Simulation summary

Formula & Space group & Case & Functional & Remark & Result \\
\hline
CdSiAsP & Cc & hole transport & r2SCAN + SOC & - & thermopower S with 1e+18 carriers/cm³ at 900 K 679 uV/K; thermopower S with 1e+19 carriers/cm³ at 900 K 483 uV/K; thermopower S with 1e+20 carriers/cm³ at 900 K 300 uV/K; thermopower S with 1e+21 carriers/cm³ at 900 K 149 uV/K \\
InAl4Sb5 & Imm2 & electrons & r2SCAN + SOC & - & thermopower S with 1e+18 carriers/cm³ at 900 K -690 uV/K; thermopower S with 1e+19 carriers/cm³ at 900 K -498 uV/K; thermopower S with 1e+20 carriers/cm³ at 900 K -304 uV/K; thermopower S with 1e+21 carriers/cm³ at 900 K -129 uV/K \\
KAuCl4 & P21/c & electrons & HSE06 + SOC & - & thermopower S with 1e+18 carriers/cm³ at 900 K -692 uV/K; thermopower S with 1e+19 carriers/cm³ at 900 K -493 uV/K; thermopower S with 1e+20 carriers/cm³ at 900 K -297 uV/K; thermopower S with 1e+21 carriers/cm³ at 900 K -106 uV/K \\
Sr5Bi3F & I4/mcm & holes & r2SCAN + SOC & The undoped crystal's own electrons and holes change the coefficient by 10 μV/K or more up to 10¹⁸ per cm³ at 300 K, up to 10¹⁹ at 600 K and up to 10¹⁹ at 900 K, and the second set's often at heavier doping and lower temperature too. Those values hang on the gap, and on giving electrons and holes the same relaxation time. r2SCAN usually makes a gap too narrow. HSE06 gives these bands a gap of 0.01 eV & thermopower S with 1e+18 carriers/cm³ at 900 K 35 uV/K; thermopower S with 1e+19 carriers/cm³ at 900 K 111 uV/K; thermopower S with 1e+20 carriers/cm³ at 900 K 133 uV/K \\
plumboselite (Pb3O2(SeO3)) & - & conduction electrons & r2SCAN + SOC & - & thermopower S with 1e+18 carriers/cm³ at 900 K -700 uV/K; thermopower S with 1e+19 carriers/cm³ at 900 K -502 uV/K; thermopower S with 1e+20 carriers/cm³ at 900 K -312 uV/K; thermopower S with 1e+21 carriers/cm³ at 900 K -149 uV/K \\
Ba(ClO4)2 & Fddd & conduction electrons & r2SCAN + SOC & - & thermopower S with 1e+18 carriers/cm³ at 900 K -747 uV/K; thermopower S with 1e+19 carriers/cm³ at 900 K -549 uV/K; thermopower S with 1e+20 carriers/cm³ at 900 K -357 uV/K; thermopower S with 1e+21 carriers/cm³ at 900 K -189 uV/K \\
B8O & Cm & conduction electrons & HSE06 + SOC & - & thermopower S with 1e+18 carriers/cm³ at 900 K -734 uV/K; thermopower S with 1e+19 carriers/cm³ at 900 K -536 uV/K; thermopower S with 1e+20 carriers/cm³ at 900 K -339 uV/K; thermopower S with 1e+21 carriers/cm³ at 900 K -149 uV/K \\
vacancy-ordered double perovskite Cs2TeBr6 & Fm-3m & electrons & HSE06 + SOC & - & thermopower S with 1e+18 carriers/cm³ at 900 K -650 uV/K; thermopower S with 1e+19 carriers/cm³ at 900 K -452 uV/K; thermopower S with 1e+20 carriers/cm³ at 900 K -257 uV/K; thermopower S with 1e+21 carriers/cm³ at 900 K -80 uV/K \\
Sc2O2(SeO3) & P21/c & conduction electrons & HSE06 + SOC & - & thermopower S with 1e+18 carriers/cm³ at 900 K -716 uV/K; thermopower S with 1e+19 carriers/cm³ at 900 K -518 uV/K; thermopower S with 1e+20 carriers/cm³ at 900 K -321 uV/K; thermopower S with 1e+21 carriers/cm³ at 900 K -135 uV/K \\
Rb2AgNbS4 & Fddd & hole transport & r2SCAN + SOC & - & thermopower S with 1e+18 carriers/cm³ at 900 K 782 uV/K; thermopower S with 1e+19 carriers/cm³ at 900 K 584 uV/K; thermopower S with 1e+20 carriers/cm³ at 900 K 386 uV/K; thermopower S with 1e+21 carriers/cm³ at 900 K 193 uV/K \\
LiTbGe & P-62m & conduction electrons & r2SCAN + SOC & The undoped crystal's own electrons and holes change the coefficient by 10 μV/K or more up to 10¹⁹ per cm³ at 300 K, up to 10²⁰ at 600 K and up to 10²⁰ at 900 K, and the second set's often at heavier doping and lower temperature too. Those values hang on the overlap, and on giving electrons and holes the same relaxation time. r2SCAN can close a real gap. In the DFT code and without spin-orbit coupling, HSE06 gives these bands no gap & thermopower S with 1e+18 carriers/cm³ at 900 K -29 uV/K; thermopower S with 1e+19 carriers/cm³ at 900 K -31 uV/K; thermopower S with 1e+20 carriers/cm³ at 900 K -52 uV/K; thermopower S with 1e+21 carriers/cm³ at 900 K -39 uV/K \\
SrZrN2 & R-3m & conduction electrons & r2SCAN + SOC & The undoped crystal's own electrons and holes change the coefficient by 10 μV/K or more up to 10¹⁸ per cm³ at 600 K and up to 10¹⁹ at 900 K, and the second set's often at heavier doping and lower temperature too. Those values hang on the gap, and on giving electrons and holes the same relaxation time. r2SCAN usually makes a gap too narrow. HSE06 gives these bands a gap of 1.15 eV & thermopower S with 1e+18 carriers/cm³ at 900 K -270 uV/K; thermopower S with 1e+19 carriers/cm³ at 900 K -385 uV/K; thermopower S with 1e+20 carriers/cm³ at 900 K -220 uV/K; thermopower S with 1e+21 carriers/cm³ at 900 K -77 uV/K \\
La2Ag2O2SeS & P4mm & conduction electrons & HSE06 + SOC & - & thermopower S with 1e+18 carriers/cm³ at 900 K -501 uV/K; thermopower S with 1e+19 carriers/cm³ at 900 K -305 uV/K; thermopower S with 1e+20 carriers/cm³ at 900 K -132 uV/K \\
MgHg3Se4 & P-43m & conduction electrons & HSE06 + SOC & - & thermopower S with 1e+18 carriers/cm³ at 900 K -293 uV/K; thermopower S with 1e+19 carriers/cm³ at 900 K -146 uV/K \\
MgNb2O4 & Pbcm & conduction electrons & HSE06 + SOC & - & thermopower S with 1e+18 carriers/cm³ at 900 K -764 uV/K; thermopower S with 1e+19 carriers/cm³ at 900 K -566 uV/K; thermopower S with 1e+20 carriers/cm³ at 900 K -368 uV/K; thermopower S with 1e+21 carriers/cm³ at 900 K -176 uV/K \\
PdSb2F12 & P-1 & hole transport & HSE06 + SOC & The holes are so heavy that they may hop rather than move in bands, which the calculation assumes & thermopower S with 1e+18 carriers/cm³ at 900 K 797 uV/K; thermopower S with 1e+19 carriers/cm³ at 900 K 598 uV/K; thermopower S with 1e+20 carriers/cm³ at 900 K 399 uV/K; thermopower S with 1e+21 carriers/cm³ at 900 K 193 uV/K \\
Ba4MgSi2N6 & Fddd & hole transport & HSE06 + SOC & - & thermopower S with 1e+18 carriers/cm³ at 900 K 790 uV/K; thermopower S with 1e+19 carriers/cm³ at 900 K 591 uV/K; thermopower S with 1e+20 carriers/cm³ at 900 K 393 uV/K; thermopower S with 1e+21 carriers/cm³ at 900 K 192 uV/K \\
ZnH2C4O4 & C2/c & hole transport & r2SCAN + SOC & The holes are so heavy that they may hop rather than move in bands, which the calculation assumes & thermopower S with 1e+18 carriers/cm³ at 900 K 882 uV/K; thermopower S with 1e+19 carriers/cm³ at 900 K 684 uV/K; thermopower S with 1e+20 carriers/cm³ at 900 K 485 uV/K; thermopower S with 1e+21 carriers/cm³ at 900 K 287 uV/K \\
baylissite (K2Mg(CO3)2·4H2O) & - & hole transport & HSE06 + SOC & The holes are so heavy that they may hop rather than move in bands, which the calculation assumes & thermopower S with 1e+18 carriers/cm³ at 900 K 856 uV/K; thermopower S with 1e+19 carriers/cm³ at 900 K 657 uV/K; thermopower S with 1e+20 carriers/cm³ at 900 K 458 uV/K; thermopower S with 1e+21 carriers/cm³ at 900 K 256 uV/K \\
Ba3Lu2O6 & I4/mmm & hole transport & r2SCAN + SOC & - & thermopower S with 1e+18 carriers/cm³ at 900 K 802 uV/K; thermopower S with 1e+19 carriers/cm³ at 900 K 604 uV/K; thermopower S with 1e+20 carriers/cm³ at 900 K 406 uV/K; thermopower S with 1e+21 carriers/cm³ at 900 K 213 uV/K \\
AgHg2AlS4 & I-42m & conduction electrons & r2SCAN + SOC & The undoped crystal's own electrons and holes change the coefficient by 10 μV/K or more up to 10¹⁸ per cm³ at 900 K, and the second set's often at heavier doping and lower temperature too. Those values hang on the gap, and on giving electrons and holes the same relaxation time. r2SCAN usually makes a gap too narrow. HSE06 gives these bands a gap of 1.55 eV & thermopower S with 1e+18 carriers/cm³ at 900 K -366 uV/K; thermopower S with 1e+19 carriers/cm³ at 900 K -212 uV/K; thermopower S with 1e+20 carriers/cm³ at 900 K -79 uV/K \\
Ba3Si2P4 & C2/c & hole transport & r2SCAN + SOC & The undoped crystal's own electrons and holes change the coefficient by 10 μV/K or more up to 10¹⁹ per cm³ at 900 K, and the second set's often at heavier doping and lower temperature too. Those values, of which some even have their sign reversed, hang on the gap, and on giving electrons and holes the same relaxation time. r2SCAN usually makes a gap too narrow. HSE06 gives these bands a gap of 1.24 eV & thermopower S with 1e+18 carriers/cm³ at 900 K -45 uV/K; thermopower S with 1e+19 carriers/cm³ at 900 K 488 uV/K; thermopower S with 1e+20 carriers/cm³ at 900 K 319 uV/K; thermopower S with 1e+21 carriers/cm³ at 900 K 130 uV/K \\
InSiS3 & C2/m & conduction electrons & r2SCAN + SOC & - & thermopower S with 1e+18 carriers/cm³ at 900 K -697 uV/K; thermopower S with 1e+19 carriers/cm³ at 900 K -500 uV/K; thermopower S with 1e+20 carriers/cm³ at 900 K -308 uV/K; thermopower S with 1e+21 carriers/cm³ at 900 K -153 uV/K \\
NdTe2 & P4/nmm & conduction electrons & r2SCAN + SOC & The undoped crystal's own electrons and holes change the coefficient by 10 μV/K or more up to 10²⁰ per cm³ at 300 K, up to 10²¹ at 600 K and up to 10²¹ at 900 K, and the second set's often at heavier doping and lower temperature too. Those values, of which some even have their sign reversed, hang on the overlap, and on giving electrons and holes the same relaxation time. r2SCAN can close a real gap & thermopower S with 1e+18 carriers/cm³ at 900 K 1 uV/K; thermopower S with 1e+19 carriers/cm³ at 900 K 1 uV/K; thermopower S with 1e+20 carriers/cm³ at 900 K 1 uV/K; thermopower S with 1e+21 carriers/cm³ at 900 K 1 uV/K \\
Sr2CrO5 & C2/m & hole transport & HSE06 + SOC & - & thermopower S with 1e+18 carriers/cm³ at 900 K 766 uV/K; thermopower S with 1e+19 carriers/cm³ at 900 K 567 uV/K; thermopower S with 1e+20 carriers/cm³ at 900 K 368 uV/K; thermopower S with 1e+21 carriers/cm³ at 900 K 163 uV/K \\
CdZnTeSe & I212121 & hole transport & HSE06 + SOC & - & thermopower S with 1e+18 carriers/cm³ at 900 K 631 uV/K; thermopower S with 1e+19 carriers/cm³ at 900 K 434 uV/K; thermopower S with 1e+20 carriers/cm³ at 900 K 248 uV/K; thermopower S with 1e+21 carriers/cm³ at 900 K 105 uV/K \\
SrTiGe2O7 & C2 & conduction electrons & r2SCAN + SOC & The electrons are so heavy that they may hop rather than move in bands, which the calculation assumes & thermopower S with 1e+18 carriers/cm³ at 900 K -821 uV/K; thermopower S with 1e+19 carriers/cm³ at 900 K -623 uV/K; thermopower S with 1e+20 carriers/cm³ at 900 K -424 uV/K; thermopower S with 1e+21 carriers/cm³ at 900 K -222 uV/K \\
Ag2CdSiSe4 & I-42m & holes & r2SCAN + SOC & The undoped crystal's own electrons and holes change the coefficient by 10 μV/K or more up to 10¹⁹ per cm³ at 900 K, and the second set's often at heavier doping and lower temperature too. Those values hang on the gap, and on giving electrons and holes the same relaxation time. r2SCAN usually makes a gap too narrow. HSE06 gives these bands a gap of 1.40 eV & thermopower S with 1e+18 carriers/cm³ at 900 K 198 uV/K; thermopower S with 1e+19 carriers/cm³ at 900 K 527 uV/K; thermopower S with 1e+20 carriers/cm³ at 900 K 341 uV/K; thermopower S with 1e+21 carriers/cm³ at 900 K 159 uV/K \\
Sr3Al2Ge2 & Immm & hole transport & HSE06 + SOC & - & thermopower S with 1e+18 carriers/cm³ at 900 K -6 uV/K; thermopower S with 1e+19 carriers/cm³ at 900 K -6 uV/K; thermopower S with 1e+21 carriers/cm³ at 900 K -10 uV/K \\
IrSi3P3 & P21 & conduction electrons & HSE06 + SOC & - & thermopower S with 1e+18 carriers/cm³ at 900 K -693 uV/K; thermopower S with 1e+19 carriers/cm³ at 900 K -495 uV/K; thermopower S with 1e+20 carriers/cm³ at 900 K -300 uV/K; thermopower S with 1e+21 carriers/cm³ at 900 K -122 uV/K \\
LiInSiO4 olivine & - & conduction electrons & HSE06 + SOC & - & thermopower S with 1e+18 carriers/cm³ at 900 K -524 uV/K; thermopower S with 1e+19 carriers/cm³ at 900 K -328 uV/K; thermopower S with 1e+20 carriers/cm³ at 900 K -148 uV/K \\
C2H8Li2N10O3 & P-1 & conduction electrons & r2SCAN + SOC & The electrons are so heavy that they may hop rather than move in bands, which the calculation assumes & thermopower S with 1e+18 carriers/cm³ at 900 K -742 uV/K; thermopower S with 1e+19 carriers/cm³ at 900 K -544 uV/K; thermopower S with 1e+20 carriers/cm³ at 900 K -345 uV/K; thermopower S with 1e+21 carriers/cm³ at 900 K -141 uV/K \\